r2SCAN+U predicts that Mg₂Ni₃O₈ (C2/m) (for T = 300 K) has a frequency ω at which the normalized cumulative κL of 100 nm grains reaches 50% of 134 cm⁻¹ and a frequency ω at which the normalized cumulative κL of 100 nm grains reaches 90% of 282 cm⁻¹.
SevenNet-l3i5 (machine-learned potential) gives NaIn2Br3 (C2/c) (C2 order with 56% unlike pairs) an E_f of -1.04 eV/atom.
DD-RSH-CAM gives KScSe2 (P-3m1) a calculated band gap of 2.89 eV.
PET-OMAD-S (machine-learned potential) gives Mg4IrPtAl2 (P-6m2) (+1% biaxial strain in the (0001) plane) an E_strain of 2.415 meV per atom and a mean in-plane stress σ∥ (positive = tensile) of 2.188 GPa.
r2SCAN+rVV10 predicts that a film of TiSe (101̄0) on NiAl (110) has a work of separation (WoS) of 1.31 J/m², a shortest nearest-neighbor distance across the interface of 2.35 Å and a contact potential difference (CPD) of -1.01 eV.
DFT (r2SCAN) predicts that Sc₂NiPdC (P4/mmm) has an interband ε2 at 0.5 eV of 43, an interband ε2 at 0.75 eV of 27, an interband ε2 at 1 eV of 31, an interband ε2 at 1.25 eV of 27, an interband ε2 at 1.5 eV of 19 and an interband ε2 at 2 eV of 15.
DFT (r2SCAN) gives NaH₂F₃ (Pnma) an E_above_hull of 0.0 meV per atom, a cohesion energy of 3.56 eV/atom and a mass density of 2.09 g/cm^3.
hybrid DFT (HSE06) predicts that Pb₈Se₃Te₄S (Pm) (remark: doubtful: it includes the strain energy of another functional's geometry) has an enthalpy of mixing ΔH_mix from the P2/m end members Pb₈Se₃Te₅ and Pb₈Se₃S₅ of 8.861 meV per atom.
hybrid DFT (HSE06) gives nitrogen replacing oxygen in SnTe₃O₈ (Ia3̄) (Wyckoff site 16c, atomic coordinates 0.17, 0.17, 0.17) a (+3/+2) defect level above the top of the valence band of 1.56 eV and a (+3/+2) defect level below the bottom of the conduction band of 3.09 eV.
r2SCAN+rVV10 predicts that an AgGaSe₂ (101)/MgSiAs₂ (101) stack, coincidence cell 2 (remark: this method missed its lab check) has a VBM of AgGaSe₂ relative to MgSiAs₂ of -0.66 eV and a CBM of AgGaSe₂ relative to MgSiAs₂ of -1.28 eV.
LC-ωPBE predicts that BaSr₂CaTe₄ (Cmmm) has a calculated band gap of 6.64 eV.
r2SCAN+U gives U₃O₇F (Amm2) a calculated smallest valence-to-conduction band separation at the same k-point of 1.71 eV.
r2SCAN+rVV10 shifted to the HSE06 gap gives Li₂SrUTe₄ (P2/m) a calculated blueshift of the absorption onset from the bandgap of 0.50 eV, a direct absorption edge (α = 10 μm⁻¹) of 2.50 eV, a direct optical absorption coefficient α at λ = 589 nm of 1.1 per μm and a maximum theoretical PV efficiency for a 0.5-micrometer-thick absorber (direct absorption only) of 17.3 %.
r2SCAN+U predicts that Tl₃Cu₂PdF₉ (C2) has a mean atomic volume of 14.7 Å³ per atom.
r2SCAN+rVV10 gives K3NaCe3S8 (R-3m) an E_above_hull of 76 meV per atom, a cohesion energy of 4.59 eV/atom and a mass density of 3.26 g/cm^3.
DFT (PBEsol) predicts that Co2Pt3Cu (P4/mmm) has a ρa(300 K) of 4.5 μΩ·cm and an electrical resistivity along the c axis at 300 K of 5.9 μΩ·cm.